Formula, Space group, Functional, Position of the reflectivity dip [nm], Reflectivity at the dip wavelength [%]
Co3Fe, "Pm-3m, cubic", r2SCAN, 400, 51